DFT results

Be3CdZn2Te6 (P3m1) was studied in PET-OMat-S (machine-learned potential), where its cell volume V equals 325.2 Å³ and its number of atoms in the cell equals 12.

Within r2SCAN, Ni2SnP (Pnma) is found to have a cell volume V (16 atoms) of 232.0 Å³ and a volume per atom of 14.50 Å³.

Within PBEsol, PdNiIn2 (Fm-3m) is found to have a cell volume V (16 atoms) of 257.9 Å³.

Within PBEsol, L11 NiCu (R-3m) is found to have a cell volume V (hexagonal axes) of 64.66 Å³, a number of formula units Z of 3 and a volume per atom of 10.78 Å³.

Pt6AlIn (Fm-3m) was studied in r2SCAN, where its cell volume V equals 494.9 Å³ and its number of formula units Z equals 4.

Co3Ag2Cu2 (Cm) was studied in MACE-MPA-0 (machine-learned potential), where its cell volume V equals 188.5 Å³ and its number of atoms in the cell equals 14.

NiPtCu12 (P-1) was studied in EAM (force field), where its cell volume V (Z = 1) equals 163.6 Å³.

Within SevenNet-0 (machine-learned potential), EuMnCoAs2 (I-4m2) is found to have a cell volume V (10 atoms) of 178.5 Å³.